Computed values

At the r2SCAN meta-GGA level, Ca3La2Si4 (Pnma) shows a formation energy relative to the convex hull of 0.0 meV per atom, a crystal binding energy relative to isolated atoms of 4.37 eV atom⁻¹ and a crystal density of 3.59 g/cc. According to r2SCAN meta-GGA, monoclinic barium manganese oxide (Ba8Mn8O21) (Pm) has a shear modulus of 66 GPa and a modulus of elasticity of 163 GPa. At the r²SCAN + spin-orbit coupling level, FeScO3 (P63/mmc) shows a magnetocrystalline anisotropy constant of 0.97 MJ/m³ and a magnetocrystalline anisotropy (MCA) of 0.34 meV per magnetic atom. At the r2SCAN meta-GGA level, monoclinic silver manganese chromium sulfide (Ag2MnCr2S6) (C2/m) shows an atomic volume of 20 Å³/atom. At the r²SCAN+DMFT at 600 K with a fixed double counting, paramagnetic level, orthorhombic calcium cobalt phosphide (CaCo5P3) (Cmcm) shows an energy gap from paramagnetic DMFT of 0.0 eV. According to HSE06 hybrid DFT, LaPdAs (I41md) has a C33 of 185.2 GPa, a C44 of 29.69 GPa, a Voigt-Reuss-Hill Poisson ratio ν_VRH of 0.333, a longitudinal sound velocity vl (polycrystalline) of 4.385 km/s, a polycrystalline transverse sound velocity of 2.192 km/s and an elastic Debye temperature θD of 258.9 K. According to r2SCAN meta-GGA, cubic barium lanthanum tin oxide (Ba4LaSn3O12) (Im-3m) has a per-atom electron population of the occupied Sn(5s) states of 0.6, an occupied Sn 5s band centre relative to EF of -5.88 eV, a per-atom electron population of the occupied Sn(5p) states of 0.9, an occupied Sn 5p band centre relative to EF of -3.27 eV, a per-atom electron population of the occupied O(2p) states of 5.1 and an occupied O 2p band centre relative to EF of -1.49 eV. At the r2SCAN meta-GGA level, tetragonal Ca2ScPt4Al3 intermetallic (P-4m2) shows a ratio of absorption cross-section to particle volume for a small sphere suspended in water at wavelengths of 400 to 700 nm of 26 μm²/μm³ and a ratio of absorption cross-section to particle volume for a small sphere suspended in water at wavelengths of 700 to 1350 nm of 5.6 μm²/μm³. According to PET-MAD-S 1.6 (machine-learned potential), tetragonal copper monoxide (P42/mmc) has a lowest zone-center optical phonon frequency (negative if imaginary) of 170.8 cm-1. At the GGA-PBEsol level, cubic LiAlSn intermetallic (F-43m) (at the lattice parameters of LiAlGe) shows a mean nearest-neighbour (NN) spacing of 2.579 Å and an average distance from the Sn site to its 8 nearest neighbors of 2.579 Å. At the r2SCAN meta-GGA level, rhombohedral ordered CdTe0.75S0.25 (R3m) shows a largest principal value of the r2SCAN BTE lattice thermal conductivity tensor at 300 K of 3.40 W/(m K). At the r²SCAN+U level, orthorhombic Cr2 Ga1 O7 Sr2 Y1 (Ima2) shows an electric field gradient Vzz at Sr of -3.64 ×10²¹ V/m², an electric field gradient asymmetry η at the strontium nucleus of 0.91, an absolute value of eQV_zz/h at the strontium nucleus of 26.9 MHz, a highest ν_NQR(Sr) of 4.16 MHz, an electric field gradient Vzz at Y of -2.76 ×10²¹ V/m² and an electric field gradient asymmetry η at the yttrium nucleus of 0.20. According to GGA-PBEsol, AgTeS2 (Pmn21) (+2% biaxial strain in the (010) plane, other dimensions held) has an energy relative to the unstrained structure of 3.550 meV per atom and a mean biaxial stress (tension positive) of 1.174 GPa. At the r2SCAN meta-GGA level, cubic potassium cerium protactinium oxide (K4CePa3O12) (Im-3m) shows a real part of the dielectric function at 633 nm of 3.1 and an imaginary part of the dielectric constant at a wavelength of 633 nm of 0.30. According to r2SCAN meta-GGA, tetragonal LaYGa4 intermetallic (I-4m2) has a shear modulus of 53.6 GPa, a modulus of elasticity of 131 GPa, a transverse contraction ratio of 0.22, a crystal density of 6.28 g/cc, a bulk modulus under hydrostatic loading of 77.6 GPa and an elastic anisotropy index Aᵁ of 0.21. According to r2SCAN meta-GGA, monoclinic cobalt vanadium sulfide (CoV2S4) (C2/m) has a magnetic moment of 0.1 μ_B/atom.